Simulation summary

optB86b-vdW predicts that HgSiTe [P3m1] has a calculated band gap of 0.00 eV.